## A15 Nb<sub>3</sub>Os (Pm-3n)
r2SCAN results
remark: metallic, and in good metals electrons carry most of the heat
bulk over shear modulus: 2.53
longitudinal sound speed: 5.63 km/s
transverse sound speed: 2.86 km/s
mean sound speed: 3.21 km/s
Debye temperature: 371 K
minimum lattice thermal conductivity: 0.95 W/(m K)

## MnInHfS3 (Cmcm)
r2SCAN results
remark: metallic, and in good metals electrons carry most of the heat
bulk over shear modulus: 1.70
longitudinal sound speed: 3.63 km/s
transverse sound speed: 2.08 km/s
mean sound speed: 2.31 km/s
Debye temperature: 250 K
minimum lattice thermal conductivity: 0.57 W/(m K)

## La3PtIn3Ge2 (P-62m)
r2SCAN results
remark: metallic, and in good metals electrons carry most of the heat
bulk over shear modulus: 2.00
longitudinal sound speed: 3.88 km/s
transverse sound speed: 2.12 km/s
mean sound speed: 2.37 km/s
Debye temperature: 241 K
minimum lattice thermal conductivity: 0.53 W/(m K)

## Ba<sub>2</sub>SnGeSe<sub>5</sub> (Cmc2<sub>1</sub>)
r2SCAN+rVV10 results
remark: metallic, and in good metals electrons carry most of the heat
bulk over shear modulus: 2.14
longitudinal sound speed: 3.34 km/s
transverse sound speed: 1.79 km/s
mean sound speed: 2.00 km/s
Debye temperature: 193 K
minimum lattice thermal conductivity: 0.40 W/(m K)

## ScMg<sub>2</sub>Bi (P4/mmm)
r2SCAN results
remark: metallic, and in good metals electrons carry most of the heat
bulk over shear modulus: 2.57
longitudinal sound speed: 3.73 km/s
transverse sound speed: 1.89 km/s
mean sound speed: 2.11 km/s
Debye temperature: 220 K
minimum lattice thermal conductivity: 0.51 W/(m K)

## GdNiGe<sub>3</sub> (Cmmm)
r2SCAN results
remark: metallic, and in good metals electrons carry most of the heat
bulk over shear modulus: 1.49
longitudinal sound speed: 5.00 km/s
transverse sound speed: 2.97 km/s
mean sound speed: 3.29 km/s
Debye temperature: 373 K
minimum lattice thermal conductivity: 0.88 W/(m K)

## In<sub>4</sub>SnSe<sub>4</sub> (Pa-3)
r2SCAN+rVV10 results
bulk over shear modulus: 1.90
longitudinal sound speed: 2.99 km/s
transverse sound speed: 1.66 km/s
mean sound speed: 1.85 km/s
Debye temperature: 180 K
minimum lattice thermal conductivity: 0.37 W/(m K)

## Sc<sub>3</sub>Ru<sub>3</sub>Ga<sub>2</sub>B (P-62m)
r2SCAN results
remark: metallic, and in good metals electrons carry most of the heat
bulk over shear modulus: 1.92
longitudinal sound speed: 5.95 km/s
transverse sound speed: 3.30 km/s
mean sound speed: 3.67 km/s
Debye temperature: 444 K
minimum lattice thermal conductivity: 1.1 W/(m K)

## Zn<sub>3</sub>MnS<sub>4</sub> (P-43m)
r2SCAN results
bulk over shear modulus: 2.48
longitudinal sound speed: 5.38 km/s
transverse sound speed: 2.75 km/s
mean sound speed: 3.08 km/s
Debye temperature: 337 K
minimum lattice thermal conductivity: 0.82 W/(m K)

## La<sub>5</sub>AuGa<sub>4</sub>Al<sub>15</sub> (I4mm)
r2SCAN results
remark: metallic, and in good metals electrons carry most of the heat
bulk over shear modulus: 2.22
longitudinal sound speed: 5.00 km/s
transverse sound speed: 2.65 km/s
mean sound speed: 2.96 km/s
Debye temperature: 321 K
minimum lattice thermal conductivity: 0.76 W/(m K)

## MnAlSi (I4mm)
r2SCAN results
bulk over shear modulus: 1.23
longitudinal sound speed: 8.76 km/s
transverse sound speed: 5.48 km/s
mean sound speed: 6.03 km/s
Debye temperature: 787 K
minimum lattice thermal conductivity: 2.1 W/(m K)

## MnIn(BO3)2 (P-1)
r2SCAN+U results
bulk over shear modulus: 2.08
longitudinal sound speed: 7.48 km/s
transverse sound speed: 4.05 km/s
mean sound speed: 4.51 km/s
Debye temperature: 628 K
minimum lattice thermal conductivity: 1.9 W/(m K)

## Tm<sub>3</sub>Au<sub>3</sub>Sb<sub>4</sub> (I-43d)
r2SCAN results
bulk over shear modulus: 2.09
longitudinal sound speed: 3.64 km/s
transverse sound speed: 1.97 km/s
mean sound speed: 2.20 km/s
Debye temperature: 228 K
minimum lattice thermal conductivity: 0.51 W/(m K)

## Rh<sub>5</sub>Si<sub>3</sub> (Pbam)
r2SCAN results
remark: metallic, and in good metals electrons carry most of the heat
bulk over shear modulus: 2.56
longitudinal sound speed: 5.81 km/s
transverse sound speed: 2.94 km/s
mean sound speed: 3.30 km/s
Debye temperature: 415 K
minimum lattice thermal conductivity: 1.2 W/(m K)

## SnGeSiO<sub>6</sub> (P312)
r2SCAN results
bulk over shear modulus: 1.72
longitudinal sound speed: 8.52 km/s
transverse sound speed: 4.88 km/s
mean sound speed: 5.42 km/s
Debye temperature: 759 K
minimum lattice thermal conductivity: 2.3 W/(m K)

## Mg2Ga3CrS8 (R-3m)
r2SCAN results
bulk over shear modulus: 2.43
longitudinal sound speed: 6.11 km/s
transverse sound speed: 3.15 km/s
mean sound speed: 3.52 km/s
Debye temperature: 391 K
minimum lattice thermal conductivity: 0.96 W/(m K)

## Sr<sub>4</sub>MgFe<sub>3</sub>O<sub>12</sub> (Im-3m)
r2SCAN+U results
remark: metallic, and in good metals electrons carry most of the heat
bulk over shear modulus: 1.55
longitudinal sound speed: 7.03 km/s
transverse sound speed: 4.14 km/s
mean sound speed: 4.58 km/s
Debye temperature: 605 K
minimum lattice thermal conductivity: 1.7 W/(m K)

## RuZnGe<sub>4</sub> (I4/mcm)
r2SCAN results
remark: metallic, and in good metals electrons carry most of the heat
bulk over shear modulus: 1.55
longitudinal sound speed: 5.30 km/s
transverse sound speed: 3.12 km/s
mean sound speed: 3.46 km/s
Debye temperature: 406 K
minimum lattice thermal conductivity: 1.0 W/(m K)

## C<sub>24</sub>H<sub>28</sub>N<sub>2</sub> (P-1)
r2SCAN+rVV10 results
bulk over shear modulus: 2.40
longitudinal sound speed: 3.80 km/s
transverse sound speed: 1.97 km/s
mean sound speed: 2.20 km/s
Debye temperature: 323 K
minimum lattice thermal conductivity: 1.0 W/(m K)

## LaY2Ni9 (R-3m)
r2SCAN results
remark: metallic, and in good metals electrons carry most of the heat
bulk over shear modulus: 2.50
longitudinal sound speed: 5.09 km/s
transverse sound speed: 2.60 km/s
mean sound speed: 2.91 km/s
Debye temperature: 356 K
minimum lattice thermal conductivity: 0.96 W/(m K)

## Nd<sub>3</sub>Cu<sub>3</sub>Sb<sub>4</sub> (I-43d)
r2SCAN results
bulk over shear modulus: 1.49
longitudinal sound speed: 4.33 km/s
transverse sound speed: 2.58 km/s
mean sound speed: 2.85 km/s
Debye temperature: 298 K
minimum lattice thermal conductivity: 0.65 W/(m K)

## Sr<sub>2</sub>GdMoO<sub>6</sub> (P2<sub>1</sub>/c)
r2SCAN+U results
bulk over shear modulus: 2.15
longitudinal sound speed: 6.11 km/s
transverse sound speed: 3.27 km/s
mean sound speed: 3.66 km/s
Debye temperature: 450 K
minimum lattice thermal conductivity: 1.2 W/(m K)

## Hf2FeCoRh2Al2 (P-4m2)
r2SCAN results
remark: metallic, and in good metals electrons carry most of the heat
bulk over shear modulus: 1.81
longitudinal sound speed: 5.62 km/s
transverse sound speed: 3.17 km/s
mean sound speed: 3.52 km/s
Debye temperature: 430 K
minimum lattice thermal conductivity: 1.1 W/(m K)

## C<sub>14</sub>H<sub>20</sub>N<sub>6</sub>NiS<sub>4</sub> (P-1)
r2SCAN+rVV10 results
bulk over shear modulus: 2.98
longitudinal sound speed: 3.46 km/s
transverse sound speed: 1.67 km/s
mean sound speed: 1.87 km/s
Debye temperature: 250 K
minimum lattice thermal conductivity: 0.76 W/(m K)

## Ba<sub>3</sub>SiF (C2/m)
r2SCAN+rVV10 results
remark: metallic, and in good metals electrons carry most of the heat
bulk over shear modulus: 1.78
longitudinal sound speed: 2.72 km/s
transverse sound speed: 1.54 km/s
mean sound speed: 1.72 km/s
Debye temperature: 154 K
minimum lattice thermal conductivity: 0.29 W/(m K)

## Ca<sub>2</sub>Pd<sub>6</sub>As (R-3m)
r2SCAN results
remark: metallic, and in good metals electrons carry most of the heat
bulk over shear modulus: 3.54
longitudinal sound speed: 4.42 km/s
transverse sound speed: 2.00 km/s
mean sound speed: 2.26 km/s
Debye temperature: 256 K
minimum lattice thermal conductivity: 0.68 W/(m K)

## HgAs<sub>2</sub> (C2/m)
r2SCAN+rVV10 results
remark: metallic, and in good metals electrons carry most of the heat
bulk over shear modulus: 2.35
longitudinal sound speed: 2.74 km/s
transverse sound speed: 1.43 km/s
mean sound speed: 1.60 km/s
Debye temperature: 165 K
minimum lattice thermal conductivity: 0.37 W/(m K)

## Y<sub>4</sub>GaTeS<sub>2</sub> (P2/m)
r2SCAN results
remark: metallic, and in good metals electrons carry most of the heat
bulk over shear modulus: 1.72
longitudinal sound speed: 4.99 km/s
transverse sound speed: 2.86 km/s
mean sound speed: 3.17 km/s
Debye temperature: 326 K
minimum lattice thermal conductivity: 0.71 W/(m K)

## MgNiO<sub>2</sub> (R-3m)
r2SCAN+U results
bulk over shear modulus: 1.56
longitudinal sound speed: 8.23 km/s
transverse sound speed: 4.84 km/s
mean sound speed: 5.36 km/s
Debye temperature: 761 K
minimum lattice thermal conductivity: 2.3 W/(m K)

## La<sub>4</sub>IrGe<sub>3</sub> (Pmm2)
r2SCAN results
remark: metallic, and in good metals electrons carry most of the heat
bulk over shear modulus: 2.91
longitudinal sound speed: 3.68 km/s
transverse sound speed: 1.79 km/s
mean sound speed: 2.01 km/s
Debye temperature: 201 K
minimum lattice thermal conductivity: 0.46 W/(m K)

## Ca<sub>3</sub>GaSn<sub>3</sub> (C2/m)
r2SCAN results
remark: metallic, and in good metals electrons carry most of the heat
bulk over shear modulus: 2.22
longitudinal sound speed: 3.87 km/s
transverse sound speed: 2.06 km/s
mean sound speed: 2.30 km/s
Debye temperature: 225 K
minimum lattice thermal conductivity: 0.48 W/(m K)

## ScTi<sub>4</sub>Rh<sub>5</sub> (P4/mmm)
r2SCAN results
remark: metallic, and in good metals electrons carry most of the heat
bulk over shear modulus: 4.46
longitudinal sound speed: 5.28 km/s
transverse sound speed: 2.20 km/s
mean sound speed: 2.48 km/s
Debye temperature: 299 K
minimum lattice thermal conductivity: 0.88 W/(m K)